Computed values

DFT (r2SCAN) run on parawollastonite (CaSiO₃) (P2₁/c, monoclinic), (100) slab, terminated by O over Si, 2 O and O finished: height of occupied surface states above the valence-band maximum (VBM) = 1.43 eV, energy separation of unfilled surface states below the conduction-band bottom = 0.29 eV, mean in-plane tensile surface stress = 2.2 N/m
DFT (r2SCAN) run on CaAl₉ZrO₁₅(BO₃) (P6₃/m, hexagonal), (112̄0) slab, terminated by half a layer of Ca₂Zr₂B₂ over O finished: height of occupied surface states above the valence-band maximum (VBM) = 1.44 eV, energy separation of unfilled surface states below the conduction-band bottom = 0.80 eV, mean in-plane tensile surface stress = 1.3 N/m
DFT (r2SCAN) run on LuTa3O9 (P21/m), (001) surface, ending in 2 O over Lu finished: height of occupied surface states above the valence-band maximum (VBM) = 0.51 eV, mean in-plane tensile surface stress = -2.8 N/m
r²SCAN+rVV10 run on La₄N₂Se₃ (C2/c, monoclinic), (110) slab, terminated by LaN over Se finished: height of occupied surface states above the valence-band maximum (VBM) = 0.15 eV, mean in-plane tensile surface stress = 1.4 N/m